1. BClBrI (P21/m): SCAN+rVV10 unit cell volume 254.6 Å³, number of atoms in the cell 8
2. Cu2CoI4 (I-42m): HISS unit cell volume 448.2 Å³, number of atoms in the cell 14
3. SnZnCdO4 (Imma): PET-MAD-S 1.6 (machine-learned potential) unit cell volume (28 atoms) 357.4 Å³, volume per atom 12.76 Å³
4. In4Tl4IrAc2 (P4/mmm): r2SCAN unit cell volume (11 atoms) 309.9 Å³
5. β-dialuminium titanium pentaoxide: MACE-MPA-0 (machine-learned potential) unit cell volume (Z = 4) 335.6 Å³
6. HgCoZr (P-62m): PBEsol unit cell volume (Z = 3) 151.2 Å³
7. SrCaHf2O6 (P4/mmm): r2SCAN unit cell volume (10 atoms) 136.5 Å³
8. Hf4Ca5Sr3O16 (C2): r2SCAN unit cell volume 862.4 Å³, number of formula units Z 2, volume per atom 15.40 Å³